At the r2SCAN shifted to the HSE06 gap level, stannite CdCu2GeS4 shows a calculated onset above band gap of 0.03 eV, an onset of direct absorption at 10 per μm of 2.61 eV, a direct absorption at 589 nm of 5.1 per μm and an efficiency of an ideal solar cell 0.5 μm thick by direct absorption of 29.1 %.
At the r2SCAN shifted to the HSE06 gap+SOC level, LaTlTeS (R-3m) shows a calculated onset above band gap of 0.20 eV, an onset of direct absorption at 10 per μm of 2.33 eV, a direct absorption at 589 nm of 3.1 per μm and an efficiency of an ideal solar cell 0.5 μm thick by direct absorption of 22.7 %.
At the r2SCAN+rVV10 shifted to the HSE06 gap level, PaSc3Na3Se8 (R-3m) shows a calculated onset above band gap of 0.03 eV, an onset of direct absorption at 10 per μm of 3.90 eV, a direct absorption at 589 nm of 3.7 per μm and an efficiency of an ideal solar cell 0.5 μm thick by direct absorption of 25.1 %.
According to r2SCAN+U shifted to the HSE06 gap, Li3Cr2P2O8F2 (P-1) has a calculated onset above band gap of 0.06 eV, an onset of direct absorption at 10 per μm of 2.80 eV, a direct absorption at 589 nm of 0.00 per μm and an efficiency of an ideal solar cell 0.5 μm thick by direct absorption of 6.4 %.
According to r2SCAN shifted to the HSE06 gap, Sr2Ba3Si2N6 (C2/c) has a calculated onset above band gap of 0.60 eV, an onset of direct absorption at 10 per μm of 3.32 eV, a direct absorption at 589 nm of 0.00 per μm and an efficiency of an ideal solar cell 0.5 μm thick by direct absorption of 5.8 %.
At the r2SCAN+rVV10 shifted to the HSE06 gap level, SnCaI (R-3m) shows a calculated onset above band gap of 0.68 eV, an onset of direct absorption at 10 per μm of 1.97 eV, a direct absorption at 589 nm of 15 per μm and an efficiency of an ideal solar cell 0.5 μm thick by direct absorption of 15.3 %.
At the r2SCAN shifted to the HSE06 gap level, Cu2MgSe2 (R-3m) shows a calculated onset above band gap of 0.04 eV, an onset of direct absorption at 10 per μm of 2.83 eV, a direct absorption at 589 nm of 5.2 per μm and an efficiency of an ideal solar cell 0.5 μm thick by direct absorption of 31.0 %.
According to r2SCAN+rVV10 shifted to the HSE06 gap, K2NaTlP2 (Ibam) has a calculated onset above band gap of 0.22 eV, an onset of direct absorption at 10 per μm of 2.04 eV, a direct absorption at 589 nm of 15 per μm and an efficiency of an ideal solar cell 0.5 μm thick by direct absorption of 26.7 %.